First-principles data

[r2SCAN] CuSbS [Pnma]: electron-phonon coupling λ with 0.1 holes per atom in r2SCAN = 0.23, logarithmic mean energy of the phonons that couple with 0.1 holes per atom in r2SCAN = 10.4 meV, superconducting temperature by anisotropic theory with 0.1 holes per atom in r2SCAN = 0.0 K, superconducting temperature with 0.1 holes per atom in r2SCAN = 0.0 K